Calculated properties

With DFT-r2SCAN, we obtain for Ca3AuN (Pnma) an average net Bader charge per Ca atom of 1.36 e, an average net Bader charge per Au atom of -2.02 e and an average net Bader charge per N atom of -2.05 e.
Calculations on HfZrCoSi2 (C2/m) with DFT-r2SCAN yield a shear modulus of elasticity of 109 GPa, a tensile modulus of 268 GPa, a transverse contraction ratio of 0.23, a crystallographic density Dx of 8.13 g/cc, a bulk modulus B of 167 GPa and a universal anisotropy index A^U of 0.16.
Calculations on TlBe2VF8 (R-3) with r²SCAN+U yield a Vzz at the V nucleus of 8.13 ×10²¹ V/m², a V quadrupolar asymmetry parameter ηQ of 0.00, an abs(CQ) for V of 10.2 MHz and a V NQR frequency ν_NQR (highest line) of 2.19 MHz.
With r²SCAN+rVV10, we obtain for C14H10N2O (P-1) an E above hull of 184 meV/atom, a cohesive energy of 5.39 eV per atom and a crystallographic density Dx of 1.44 g/cc.
Calculations on an Al_Ti center in TiGe2O6 (C2/c) with r²SCAN with HSE06 band edges yield a ZPL (e⁻ capture at q = 0) of 3.42 eV, a Franck–Condon shift for electron capture at charge 0 of 1.24 eV, a mean phonon energy of the q → q − 1 electron-capture transition with q = 0 of 62 meV, a lower-bound estimate of the Huang–Rhys parameter S for electron trapping in charge state 0 of 20.0, a classical electron capture barrier for charge state 0 of 0.96 eV and an emission peak energy for radiative electron capture in charge state 0 of 2.18 eV.
Calculations on InNbO4 (Pnc2) with r²SCAN shifted to the HSE06 gap yield a long-wavelength index of refraction of 2.14, a high-frequency dielectric constant ε∞ of 4.56, an index of refraction at 589 nm of 2.19, a birefringence in the long-wavelength limit of 0.131, a birefringence at 589 nm of 0.144 and a reciprocal dispersive power of 29.
With r²SCAN with HSE06 band edges, we obtain for a Si_S center in zinc-blende ZnS (F-43m) an emission FWHM at 300 K for hole capture in charge state -1 of 0.35 eV.
Calculations on CdTiP2O8 (C2/m) with DFT-PBEsol yield a calculated min. direct gap of 2.283 eV.
Calculations on AgZnGaSe3 (Cm) with r²SCAN+rVV10 yield an a-axis lattice thermal conductivity at 300 K (r2SCAN, phonon BTE) of 1.65 W/mK, a b-axis lattice thermal conductivity at 300 K from the Boltzmann transport equation with r2SCAN of 2.34 W/mK, a κL,c(300 K) from DFT (r2SCAN) + phonon BTE of 1.47 W/mK, a phonon mean free path at which the normalized cumulative κL reaches 0.5 (BTE with r2SCAN, T = 300 K) of 19.3 nm, an average LTC at 300 K excluding isotope scattering, from r2SCAN Boltzmann transport calculations of 1.86 W/mK and a four-phonon contribution to the total scattering rate of heat-carrying phonons at 300 K (BTE, r2SCAN) of 34.0 %.
Calculations on Rb4CuAgP2 (C2/m) (m/n superlattice, m = 1, n = 1) with DFT-r2SCAN yield a formation energy per atom of -0.40 eV per atom.
Calculations on AsTeSe (C2/m) with r²SCAN + spin-orbit coupling (remark: The undoped crystal's own electrons and holes change the coefficient by 10 μV/K or more up to 10¹⁹ per cm³ at 600 K and up to 10¹⁹ at 900 K, and the second set's often at heavier doping and lower temperature too. Those values hang on the gap, and on giving electrons and holes the same relaxation time. r2SCAN usually makes a gap too narrow. HSE06 gives these bands a gap of 0.43 eV) yield an undoped Seebeck coefficient along the third-best conducting direction at 300 K of -109 uV/K, an undoped Seebeck coefficient along the third-best conducting direction at 600 K of -118 uV/K and an undoped Seebeck coefficient along the third-best conducting direction at 900 K of -163 uV/K.
Calculations on InOBr (Pmmn) with r²SCAN+rVV10 yield a mean vibrational wavenumber of the In sublattice of 161 cm⁻¹, a mean vibrational wavenumber of the O sublattice of 426 cm⁻¹ and a mean vibrational wavenumber of the Br sublattice of 111 cm⁻¹.